DFT results

Formula  Space group  Functional  Result
Pt2CuAl  P2/m  MACE-MPA-0 (machine-learned potential)  volume of the unit cell (4 atoms) 57.93 Å³; volume per atom 14.48 Å³
AlBN2  R3m  DFT-PBEsol  volume of the conventional unit cell (hexagonal axes, Z = 3) 98.26 Å³
NbMoTe4  P-6m2  rVV10  cell volume V 163.0 Å³; number of atoms in the cell 6
tetragonal C4CaN4S4Zn  I-4, No. 82  DFT-r2SCAN  unit-cell volume (Z = 2) 554.1 Å³; volume per atom 19.79 Å³
hexagonal ClCoS  P63mc, No. 186  r2SCAN+rVV10  cell volume V 103.7 Å³; number of formula units Z 2; volume per atom 17.29 Å³
tetragonal Sc-Rh-Sn compound Sc2RhSn  P4/mmm, No. 123  DFT-r2SCAN  cell volume V 78.54 Å³; number of atoms in the cell 4
NaKAuAs  Ama2  DFT-HSE06  cell volume 430.9 Å³; number of formula units Z 4
orthorhombic Ba3Cu2O5 (barium copper oxide)  Immm, No. 71  r2SCAN+U  conventional cell volume 325.6 Å³; number of atoms in the cell 20
Fe11Al5O24  P1  DFT-r2SCAN  cell volume V (Z = 1) 406.4 Å³
NaH  Fm-3m  PET-MAD (a learned potential that was trained on r2SCAN), at its own relaxed structure and not DFT's  conventional cell volume (Z = 4) 109.5 Å³
orthorhombic Bi16Mg7InO48 (bismuth magnesium indium oxide)  Fmmm, No. 69  DFT-r2SCAN  volume of the unit cell 3712 Å³; number of formula units Z 4
tetragonal B2BaC2  I4/mcm, No. 140  DFT-r2SCAN  cell volume 266.0 Å³; number of atoms in the cell 20